Calculations on zinc-blende GaAs (F-43m) with r²SCAN for the defects, against the other code's G0W0 band edges yield an n-type pinning energy below the G0W0 conduction band minimum of -0.66 eV.